Q: What does r2SCAN+rVV10 give for Bi₃Se₄Br (C2/m, no. 12) (at a temperature of 600 K)?
A: The lattice component of thermal conductivity (κl) is 0.47 W/m·K, the isotopically pure lattice thermal conductivity is 0.47 W/m·K, the κL at 100 nm grain size is 0.43 W/m·K, the thermal diffusivity due to phonons is 0.33 mm²/s, the isochoric heat capacity Cv is 1.43 MJ/(m³ K) and the heat-capacity-weighted mean anharmonic linewidth relative to frequency (%) is 7.4.

Task: estimate the r2SCAN result for LaPd₃Ge₂ (P6₃/mmc, no. 194).
Answer: optical absorption per unit volume of a small spherical particle in water between 400 and 700 nm 23 μm²/μm³ and optical absorption per unit volume of a small spherical particle in water between 700 and 1350 nm 5.9 μm²/μm³